{"formula": "Cr3As2O8", "sg": "P-1", "xc": "hybrid DFT (HSE06)", "remark": "not the ground state", "unit cell volume [Å³]": 171.7, "number of atoms in the cell": 13}
{"formula": "LaPdGa2Al4", "sg": "P4/mmm, no. 123", "xc": "DFT (PBEsol)", "unit cell volume (Z = 1) [Å³]": 148.4}